DFT results

When SrMgNi₄ in F4̄3m, #216 is calculated with r²SCAN, the density is 6.46 g/cm³, the cohesive energy is 3.67 eV/atom and the states at Fermi level is 0.695 per eV per atom.